compound & space group & functional & electronic DOS at the Fermi energy [per eV per atom] \\
\hline
Zn2AuSrGe & I4mm & r²SCAN & 0.29 \\